Computed values

rhombohedral AgScSeS (R3m), holes; HSE06 with spin–orbit coupling; thermopower at 600 K for a doping level of 1e+18 cm⁻³: 506 μV/K; thermopower at 600 K for a doping level of 1e+19 cm⁻³: 312 μV/K; thermopower at 600 K for a doping level of 1e+20 cm⁻³: 154 μV/K; thermopower at 600 K for a doping level of 1e+21 cm⁻³: 79 μV/K
monoclinic C6H7NO3 (P2_1/m), at 3 GPa; HSE03; computed smallest direct gap: 3.923 eV
monoclinic Ni2CuB (C2/m); DFT (r2SCAN); N(EF): 0.40 per eV per atom
orthorhombic Ag2SnTeS2 (Cmc2_1); HSE06 with spin–orbit coupling; thermoelectric power of the undoped crystal at 600 K with density-of-states scattering: -884 μV/K; thermoelectric power of the undoped crystal at 900 K with density-of-states scattering: -584 μV/K
monoclinic SnSi7 (Cm), +1.6% biaxial strain in the (001) plane; evGW0@r2SCAN; computed band gap: 0.81 eV
AgCuF6 (R-3), at 300 K; DFT (r2SCAN); lattice thermal conductivity κL of an individual 100 nm crystallite along the a axis: 5.7 W/(m·K); intragrain lattice thermal conductivity along b for a grain size of 100 nm: 5.7 W/(m·K); c-axis κph within one 100 nm crystallite: 8.3 W/(m·K)
tetragonal Ni7SnP2 (I4/mmm); DFT (r2SCAN); Vzz(Sn): -1.00 ×10²¹ V/m²; electric field gradient asymmetry η at the tin nucleus: 0.00; Vzz(P): 1.11 ×10²¹ V/m²; electric field gradient asymmetry η at the phosphorus nucleus: 0.00
monoclinic Pd2CuAg6 (C2/m); DFT (r2SCAN); abs(CQ) for Cu: 1.67 MHz; highest-frequency Cu NQR line: 0.891 MHz
orthorhombic BaAuGa3 (Cmcm); DFT (r2SCAN); number of 5p electrons per barium atom in filled states: 5.9; occupied Ba 5p band center relative to the Fermi level: -13.47 eV; number of 5d electrons per gold atom in filled states: 9.6; occupied Au 5d band center relative to the Fermi level: -4.92 eV; number of 4s electrons per gallium atom in filled states: 1.3; occupied Ga 4s band center relative to the Fermi level: -6.06 eV
tetragonal Al2AsP (P-4m2); DD-r2SCANH with spin-orbit coupling; excess of the smallest direct bandgap over the fundamental bandgap at the DD-r2SCANH level: 0.23 eV
CuBeGaSe3 (Cm); DFT (r2SCAN); implicit (volume expansion) part of the temperature derivative of the energy gap at room temperature: -0.12 meV/K; lattice expansion contribution to the zero-point renormalization of the band gap: -31 meV; band gap shift at room temperature due to zero-point and thermal lattice expansion: -48 meV
trigonal BaPoTeO6 (P312); DFT (r2SCAN); enthalpy of formation: -1.64 eV/atom
ZnSnO3 (Amm2); SOGGA; lowest Γ-point phonon frequency excluding acoustic modes (imaginary reported as negative): -35.14 cm-1
orthorhombic SrCa3Te4(010) (Cmmm), top layer SrCaTe2, then Ca2Te2, from the bulk band edges; r2SCAN+rVV10; E_vac − E_VBM: 4.56 eV
orthorhombic zinc metasilicate (Ibam), Co-on-Zn substitution, 1 in 8; DFT (r2SCAN); total spin magnetic moment of the cell: 3 μ_B; maximum atom-resolved spin moment: 2.550 μ_B
ZrSi2(021) deposited on Bi2Se3(0001); r2SCAN+rVV10 (remark: this method failed a lab check: work of separation); work of separation: 0.435 J m-2
hafnium zirconate (Pc), defect pair of a Sr-on-Hf substitution and a W-on-Hf substitution, an ordered alloy; DFT (r2SCAN) (remark: some electrons of Sr_Hf–W_Hf(-5) may be the host's own; Sr_Hf–W_Hf(-5) may not be converged); metastable (4−/5−) defect level above the top of the valence band: 4.27 eV
hexagonal ScTiCuAl3 (P-6m2), 2 + 2 superlattice; revTPSS (remark: doubtful: it includes the strain energy of another functional's geometry); enthalpy of formation: -0.36 eV/atom
La2RuP (Amm2); hybrid DFT (HSE06); N(E) within ~0.2 eV of EF: 0.492 states/eV per atom; average vF: 3.987 10⁵ m/s
ScRhIn (Cmcm); DFT (r2SCAN); atomic volume: 18.8 Å3/atom
hexagonal C(0001) deposited on GeAsSe(001); r2SCAN+rVV10 (remark: this method failed a lab check: work of separation); work of separation: 0.21 J m-2
Na3HgF6 (R3); vdW-DF-cx; theoretical density: 4.25 g cm⁻³; E_compound − E_competing phases: 30 meV atom⁻¹; D(EF): 0.91 per eV per atom
Mg2BN2Br (C2/c); DFT (r2SCAN); Vzz(Br): 9.95 ×10²¹ V/m²; electric field gradient asymmetry η at the bromine nucleus: 0.94; abs(CQ) for Br: 74.3 MHz; highest-frequency Br NQR line: 42.2 MHz
rhombohedral Y6SbO12 (R-3); DFT (r2SCAN); ρλ figure of merit along the worst transport axis: 170 ×10⁻¹⁶ Ω m²; spin polarization of the current: -100 %
monoclinic ZrAsO4 (Cm), holes; r2SCAN with spin–orbit coupling; thermopower at room temperature for a doping level of 1e+18 cm⁻³: 721 μV/K; thermopower at room temperature for a doping level of 1e+19 cm⁻³: 522 μV/K; thermopower at room temperature for a doping level of 1e+20 cm⁻³: 325 μV/K; thermopower at room temperature for a doping level of 1e+21 cm⁻³: 138 μV/K
monoclinic Fe3GaB (C2/m); DFT (r2SCAN); iron 3d density of states at the Fermi energy per eV per iron atom: 0.46; gallium 4s density of states at the Fermi energy per eV per gallium atom: 0.034; gallium 4p density of states at the Fermi energy per eV per gallium atom: 0.15; boron 2p density of states at the Fermi energy per eV per boron atom: 0.14
tetragonal Dy2Au2In(110) (P4/mbm), top layer Dy, then 2 In; DFT (r2SCAN); workfunction: 3.57 eV
cubic CuIn5Se4S4(310) (F-43m); DFT (r2SCAN) (remark: perhaps lowered by a distortion); surface energy γ: 0.29 J m-2
monoclinic Ni4CuAgPb2 (P2_1/m), 2 + 2 superlattice; DFT (PBEsol); computed band gap: 0.00 eV
orthorhombic SrLaAgTe2S (Cmcm), holes; HSE06 with spin–orbit coupling; thermopower at 600 K for a doping level of 1e+18 cm⁻³: 540 μV/K; thermopower at 600 K for a doping level of 1e+19 cm⁻³: 346 μV/K; thermopower at 600 K for a doping level of 1e+20 cm⁻³: 177 μV/K; thermopower at 600 K for a doping level of 1e+21 cm⁻³: 62 μV/K
hexagonal Hf9W4Se (P6_3/mmc); DFT (r2SCAN) (remark: metallic, and in good metals electrons carry most of the heat); ratio of bulk to shear moduli (K/G): 2.21; longitudinal sound velocity vL: 4.00 km s⁻¹; speed of sound (transverse waves): 2.13 km s⁻¹; Debye velocity: 2.38 km s⁻¹; Debye characteristic temperature: 259 K; minimum lattice thermal conductivity: 0.62 W/(m·K)
In2SbAs (P-4m2); SevenNet-l3i5+D3(BJ) (machine-learned potential); atomic volume: 31.7 Å3/atom